DFT results

[r²SCAN] BaZnTe2O7 (Ama2): ω_max = 797 cm^-1, zone-center wavenumber ν_LO of the highest longitudinal mode = 797 cm^-1, phonon band centre = 340 cm^-1, Debye temperature θ_D from the average phonon frequency = 652 K, largest gap in the phonon spectrum = 0 cm^-1, vibrational energy at 0 K = 63.2 meV atom⁻¹
[r2SCAN+U] Ba2Co(AsO4)2 (P-1): ω_max = 892 cm^-1, zone-center wavenumber ν_LO of the highest longitudinal mode = 892 cm^-1, phonon band centre = 344 cm^-1, Debye temperature θ_D from the average phonon frequency = 661 K, largest gap in the phonon spectrum = 265 cm^-1, vibrational energy at 0 K = 64.1 meV atom⁻¹
[r²SCAN] Ag2CuP2O7 (C2/c): ω_max = 1179 cm^-1, zone-center wavenumber ν_LO of the highest longitudinal mode = 1167 cm^-1, phonon band centre = 429 cm^-1, Debye temperature θ_D from the average phonon frequency = 822 K, largest gap in the phonon spectrum = 121 cm^-1, vibrational energy at 0 K = 79.7 meV atom⁻¹
[r²SCAN] CsCN7 (cesium 5-azidotetrazolate) (P212121): ω_max = 2255 cm^-1, zone-center wavenumber ν_LO of the highest longitudinal mode = 2255 cm^-1, phonon band centre = 634 cm^-1, Debye temperature θ_D from the average phonon frequency = 1217 K, largest gap in the phonon spectrum = 729 cm^-1, vibrational energy at 0 K = 118.0 meV atom⁻¹
[r²SCAN] LiBa2B5O10 (P21/m): ω_max = 1498 cm^-1, zone-center wavenumber ν_LO of the highest longitudinal mode = 1498 cm^-1, phonon band centre = 581 cm^-1, Debye temperature θ_D from the average phonon frequency = 1115 K, largest gap in the phonon spectrum = 79 cm^-1, vibrational energy at 0 K = 108.1 meV atom⁻¹
[r²SCAN] L10-ordered MnGa: ω_max = 258 cm^-1, phonon band centre = 169 cm^-1, Debye temperature θ_D from the average phonon frequency = 324 K, largest gap in the phonon spectrum = 0 cm^-1, vibrational energy at 0 K = 31.4 meV atom⁻¹, heat capacity per unit mass at constant volume and 298 K = 0.377 kJ/(kg K)
[r²SCAN] KO3 (I4/mcm): ω_max = 1084 cm^-1, phonon band centre = 312 cm^-1, Debye temperature θ_D from the average phonon frequency = 599 K, largest gap in the phonon spectrum = 404 cm^-1, vibrational energy at 0 K = 58.1 meV atom⁻¹, heat capacity per unit mass at constant volume and 298 K = 0.914 kJ/(kg K)
[r2SCAN+rVV10] Tl5Hg2I4Br5 (I4/mcm): ω_max = 151 cm^-1, zone-center wavenumber ν_LO of the highest longitudinal mode = 151 cm^-1, phonon band centre = 64 cm^-1, Debye temperature θ_D from the average phonon frequency = 122 K, largest gap in the phonon spectrum = 7 cm^-1, vibrational energy at 0 K = 11.9 meV atom⁻¹